Calculated properties

With DFT (r2SCAN), we obtain for Ag2Au6Sb (space group C2/m) a ρλ along the worst axis of 14.1 ×10⁻¹⁶ Ω m².
Calculations on orthorhombic Sr₃Ni₄Sn₄ (space group Immm) with DFT (r2SCAN) yield a ρλ along the worst axis of 51.3 ×10⁻¹⁶ Ω m².
Calculations on monoclinic FeV₂S₄ (space group C2/m) with DFT (r2SCAN) yield a ρλ along the worst axis of 468 ×10⁻¹⁶ Ω m².
With DFT (r2SCAN), we obtain for YTi6Sn4 (space group R-3m) a ρλ along the worst axis of 38.6 ×10⁻¹⁶ Ω m² and a degree of transport spin polarisation of -27 %.
Calculations on monoclinic Ti₄Ta₂Ga₃C₃ (space group C2/c) with DFT (r2SCAN) yield a ρλ along the worst axis of 23.6 ×10⁻¹⁶ Ω m².
With DFT (r2SCAN), we obtain for CaAuGa2Al (space group Imm2) a ρλ along the worst axis of 15.3 ×10⁻¹⁶ Ω m².
With DFT (r2SCAN), we obtain for V5Ir4Pd (space group P4/mmm) a ρλ along the worst axis of 15.0 ×10⁻¹⁶ Ω m².
With DFT (r2SCAN), we obtain for tetragonal CaCo₂SiP (space group I4mm) a ρλ along the worst axis of 16.6 ×10⁻¹⁶ Ω m².